DFT results

At the r2SCAN meta-GGA level, ordered AuGaSe<sub>0.5</sub>S<sub>1.5</sub> (space group No. 5) shows a hole mass (along b) of 0.86 m_e, a hole mass (at 2° from the normal to the bc plane) of 1.1 m_e and a hole mass (at 2° from c) of 4.8 m_e.

According to r2SCAN+rVV10, CsK<sub>2</sub>GaBr<sub>4</sub> (space group No. 63) has a hole mass (along a) of 0.94 m_e.

According to r2SCAN+rVV10, C<sub>9</sub>H<sub>14</sub>N<sub>4</sub>O<sub>3</sub> (space group No. 7) has a hole mass (at 5° from a) of 1.6 m_e and a hole mass (at 5° from the normal to the ab plane) of 25 m_e.

At the r2SCAN+rVV10 level, SeS (space group No. 5) shows a hole mass (at 8° from the normal to the bc plane) of 0.50 m_e, a hole mass (at 8° from c) of 2.2 m_e and a hole mass (along b) of 2.3 m_e.

At the r2SCAN meta-GGA level, B6As (space group R-3m) shows a hole mass (in the ab plane) of 0.98 m_e and a hole mass (along c) of 0.49 m_e.

According to r2SCAN meta-GGA, K<sub>2</sub>Pb<sub>2</sub>Ge<sub>2</sub>O<sub>7</sub> (space group No. 147) has a hole mass (in the ab plane) of 6.8 m_e and a hole mass (along c) of 1.7 m_e.

According to r2SCAN meta-GGA, Ca<sub>2</sub>AlNbO<sub>6</sub> (space group No. 87) has a hole mass (in the ab plane) of 3.0 m_e and a hole mass (along c) of 1.2 m_e.

At the r2SCAN meta-GGA level, K<sub>2</sub>(H<sub>6</sub>TeO<sub>6</sub>)(SeO<sub>4</sub>) (space group No. 15) shows a hole mass (at 7° from the normal to the bc plane) of 14 m_e, a hole mass (at 7° from c) of 21 m_e and a hole mass (along b) of 32 m_e.

According to r2SCAN+rVV10, Li<sub>2</sub>AgOsCl<sub>8</sub> (space group No. 2) has a hole mass (at 3° from c) of 0.88 m_e, a hole mass (at 4° from the normal to the ac plane) of 6.9 m_e and a hole mass (at 3° from a) of 27 m_e.

According to r2SCAN meta-GGA, NaP<sub>3</sub>O<sub>8</sub> (space group No. 12) has a hole mass (at 14° from [101]) of 10 m_e and a hole mass (across that direction) of 1.2 m_e.

At the r2SCAN+rVV10 level, Cs<sub>3</sub>K<sub>2</sub>TlBr<sub>6</sub> (space group No. 12) shows a hole mass (along c) of 2.2 m_e and a hole mass (along b) of 2.3 m_e.

At the r2SCAN meta-GGA level, RbHgRhF<sub>6</sub> (space group No. 149) shows a hole mass (in the ab plane) of 34 m_e.

At the r2SCAN+rVV10 level, TlInCl<sub>4</sub> (space group No. 141) shows a hole mass (in the ab plane) of 1.5 m_e and a hole mass (along c) of 2.7 m_e.

According to r2SCAN meta-GGA, Rb<sub>3</sub>InV<sub>2</sub>O<sub>8</sub> (space group No. 164) has a hole mass (in the ab plane) of 3.5 m_e and a hole mass (along c) of 3.6 m_e.

At the r2SCAN+rVV10 level, InSnS<sub>3</sub> (space group No. 162) shows a hole mass (in the ab plane) of 3.1 m_e and a hole mass (along c) of 0.73 m_e.

According to r2SCAN meta-GGA, scheelite-type CsRuO4 (space group I41/a) has a hole mass (in the ab plane) of 30 m_e.